DFT results

According to r2SCAN, RbBS2 in #167 has a net magnetic moment per formula unit of 0.00 μB.
According to r2SCAN+rVV10, Suzuki-type Li6MgBr8 in #225 has a net magnetic moment per formula unit of 0.00 μB.
According to r2SCAN, RbCu2F6 in I41/amd has a net magnetic moment per formula unit of 0.00 μB.
According to rev-vdW-DF2, Cs2Ta3I9 in C2/m has a net magnetic moment per formula unit of 0.00 μB.
At the r2SCAN+U level, Y2NiO5 in #12 shows a net magnetic moment per formula unit of 0.00 μB.
According to PBE0, TlLu(CO3)2 in #150 has a net magnetic moment per formula unit of 0.00 μB.
According to PBEsol+SOC, CrAu5 in #12 has a net magnetic moment per formula unit of 0.00 μB.
According to r2SCAN+rVV10, YCoGeH2 in P-6m2 has a net magnetic moment per formula unit of 0.00 μB.
According to r2SCAN+rVV10, NaPH2Se4 in Fdd2 has a net magnetic moment per formula unit of 0.00 μB.
At the r2SCAN level, TmMn6Fe6 in #8 (remark: 4f moments left out) shows a net magnetic moment per formula unit of 12.82 μB.
At the r2SCAN+rVV10 level, CsSnVSe4 in P21 shows a net magnetic moment per formula unit of 0.00 μB.
At the r2SCAN level, Fe4Ni in #69 shows a net magnetic moment per formula unit of 11.43 μB.
At the r2SCAN level, LiMn2AsO6 in #35 (remark: another spin order may be lower) shows a net magnetic moment per formula unit of 6.0 μB.
At the r2SCAN level, TaGaC in #64 shows a net magnetic moment per formula unit of 0.00 μB.
At the PBE level, V2IrB6 in #187 shows a net magnetic moment per formula unit of 0.00 μB.
According to PBEsol, CoOsF6 in #148 (remark: other calculations of this phase find no net moment) has a net magnetic moment per formula unit of 5.00 μB.